Computed values

Calculations on intermetallic Sc11Os4 [Fm-3m] with r2SCAN meta-GGA yield a magnetic moment of 0.00 μB/formula unit.
Calculations on Mg3Ti9O20 (magnesium titanium oxide) [P1] with r²SCAN+U yield a magnetic moment of 1.00 μB/formula unit.
Calculations on BaSiB2O6 [P2_12_12_1] with r2SCAN meta-GGA yield a magnetic moment of 0.00 μB/formula unit.
Calculations on VCuCl2F [P2/m] with DFT (PBEsol) (remark: not the ground state) yield a magnetic moment of 3.0 μB/formula unit.
With r²SCAN+rVV10, we obtain for TaNb2VTe8 (tantalum niobium vanadium telluride) [R3m] a magnetic moment of 3.54 μB/formula unit.
Calculations on intermetallic MoCrAl4 [Pmmm] with r2SCAN meta-GGA yield a magnetic moment of 0.00 μB/formula unit.
With r2SCAN meta-GGA, we obtain for CuSbF7 [Imma] a magnetic moment of 0.00 μB/formula unit.
With DFT (PBEsol), we obtain for Au3Si4P4H [R3m] a magnetic moment of 0.00 μB/formula unit.
Calculations on Hg5Cd3Se4 [P3m1] with r²SCAN+rVV10 yield a magnetic moment of 0.00 μB/formula unit.
Calculations on K2VBr6 (potassium vanadium bromide) [Fm-3m] with DFT-LDA (remark: another spin order may be lower) yield a magnetic moment of 1.00 μB/formula unit.
With HSE06+D3, we obtain for phosphorus oxybromide [Pnma] a magnetic moment of 0.00 μB/formula unit.
With HSE06 hybrid DFT, we obtain for lithium aluminum hexahydride [R-3] a magnetic moment of 0.00 μB/formula unit.
With PBE+U, we obtain for Cr2V4O11 (chromium vanadium oxide) [C2/m] (remark: another spin order may be lower) a magnetic moment of 10.00 μB/formula unit.
Calculations on La2Ti3O8I2 [Pbcn] with r²SCAN+rVV10 yield a magnetic moment of 0.00 μB/formula unit.
With r²SCAN+U, we obtain for Rb2KUCl8 (rubidium potassium uranium chloride) [P2/m] a magnetic moment of 1.00 μB/formula unit.
Calculations on intermetallic ScNbRuFe [P4mm] with DFT (PBEsol) yield a magnetic moment of 0.08 μB/formula unit.
Calculations on VPtSe4 (vanadium platinum selenide) [P2/m] with LDA (VWN) (remark: another spin order may be lower) yield a magnetic moment of 1.20 μB/formula unit.
Calculations on Y3Mn4ZnAl [C2/m] with r²SCAN+rVV10 yield a magnetic moment of 0.00 μB/formula unit.
With r2SCAN meta-GGA, we obtain for K3NpO4(O2) [P2_1/c] a magnetic moment of 0.00 μB/formula unit.
Calculations on intermetallic CsLiZn10Al2 [I4/m] with r²SCAN+rVV10 yield a magnetic moment of 0.00 μB/formula unit.
Calculations on Cu5ZnGe5O14(CO4) [P1] with r²SCAN+U yield a magnetic moment of 0.00 μB/formula unit.
With r2SCAN meta-GGA, we obtain for yttrium oxyselenide [I4/mmm] a magnetic moment of 0.00 μB/formula unit.
With r2SCAN meta-GGA, we obtain for MgMnS2 [R3m] a magnetic moment of 0.00 μB/formula unit.
Calculations on Mn3N (manganese nitride) [P6_322] with r2SCAN meta-GGA yield a magnetic moment of 0.00 μB/formula unit.
Calculations on CsBaInTe3 (cesium barium indium telluride) [Cmcm] with r²SCAN+rVV10 yield a magnetic moment of 0.00 μB/formula unit.
With r2SCAN meta-GGA, we obtain for Zr5GaGe3 (zirconium gallium germanide) [P6_3/mcm] a magnetic moment of 0.00 μB/formula unit.
Calculations on intermetallic TbSn3Bi5 [P4/nmm] with r²SCAN+rVV10 (remark: 4f moments left out) yield a magnetic moment of 0.00 μB/formula unit.
Calculations on CuZnSeBr [R3m] with rev-vdW-DF2 yield a magnetic moment of 0.00 μB/formula unit.
Calculations on Ca2GaSnN (calcium gallium tin nitride) [P4/mmm] with HSE06 hybrid DFT yield a magnetic moment of 0.00 μB/formula unit.
Calculations on ZrV2S5 (zirconium vanadium sulfide) [P2_1/m] with r²SCAN+rVV10 (remark: the magnetic order is undecided) yield a magnetic moment of 4.0 μB/formula unit.
With r²SCAN+U+rVV10, we obtain for NaLiFe2Cl8 (sodium lithium iron chloride) [I-4m2] a magnetic moment of 0.00 μB/formula unit.
With r2SCAN meta-GGA, we obtain for TiNbC2 (titanium niobium carbide) [I4_1/amd] a magnetic moment of 0.00 μB/formula unit.